Computed values

| compound | space group | system | method | remark | result |
|---|---|---|---|---|---|
| C54-titanium disilicide | - | - | DFT-PBEsol | without LO-TO splitting | highest optical phonon frequency at Γ 440 cm^-1 |
| HfTiC2 | R-3m | - | DFT-PBE | - | total magnetic moment per atom 0.00 Bohr magnetons per atom |
| Al3P2As | P3m1 | - | DFT-PBEsol | - | directionally averaged hole effective mass (harmonic mean) 0.307 m0; Voigt–Reuss–Hill shear modulus 43.60 GPa; Young's modulus E in the Hill approximation 111.1 GPa; single-crystal elastic constant C11 148.5 GPa; single-crystal elastic constant C12 52.94 GPa |
| BaGa | Cmcm | (010) surface | DFT-PBE | - | electron work function 2.10 eV |
| Ho2CrO6 | #15 | - | DFT-r2SCAN | 4f moments left out | total magnetic moment per atom 0.00 Bohr magnetons per atom |
| Fe4AlB4 | #71 | - | DFT-r2SCAN | - | largest atomic magnetic moment 2.01 μB; μ_0M_s 1.03 T; spin polarization ratio at the Fermi energy (absolute value) 40 %; energy gain of the FM state over the most stable alternative spin configuration 34 meV per magnetic atom |
| KCd4P3 | #166 | - | r²SCAN+rVV10 | - | B0 47 GPa |
| cubic antiperovskite Ca3SbN | - | - | AFQMC on cohesion (against r²SCAN) | - | auxiliary-field quantum Monte Carlo correction to the cohesive energy -0.21 eV atom⁻¹ |